Calculated properties

Compound  Symmetry  Functional  Result
CsCrV2O7  P2/c  HSE  size of the largest magnetic moment inside any chromium atomic sphere 2.41 Bohr magnetons
Ti3AsTe3  P6_3/m  HSE  size of the largest magnetic moment inside any titanium atomic sphere 0.68 Bohr magnetons
RbCoAsO4  R-3  HSE  size of the largest magnetic moment inside any cobalt atomic sphere 2.64 Bohr magnetons
NiP4O11  P-1  HSE  size of the largest magnetic moment inside any nickel atomic sphere 1.76 Bohr magnetons
silver titanium tin sulfide (AgTiSnS4)  Imma  HSE  size of the largest magnetic moment inside any titanium atomic sphere 0.60 Bohr magnetons
lithium copper manganese chloride (LiCuMnCl6)  P4_2nm  HSE  size of the largest magnetic moment inside any manganese atomic sphere 3.74 Bohr magnetons; size of the largest magnetic moment inside any copper atomic sphere 0.66 Bohr magnetons
strontium nickel fluoride (SrNiF4)  P2_1/c  HSE  size of the largest magnetic moment inside any nickel atomic sphere 1.75 Bohr magnetons
C13H13BrCuN2O2  P-1  HSE  size of the largest magnetic moment inside any copper atomic sphere 0.69 Bohr magnetons